Simulation summary

Sc5YN6 in C2/m by PBE -> unit cell volume 289.8 Å³, number of atoms in the cell 24
PtAuAg10 in Cm by PET-OMAD-S (machine-learned potential) -> unit cell volume 395.4 Å³, number of formula units Z 2, volume per atom 16.48 Å³